Crystal	Symmetry	Method	Remark	Mixing enthalpy with respect to Cmmm Mg₃Y₂Co₂ and Cmmm Mg₃Sc₂Co₂ [meV/atom]
Mg₃YScCo₂	C2/m, no. 12	vdW-DF-C09	doubtful: it includes the strain energy of another functional's geometry	13.30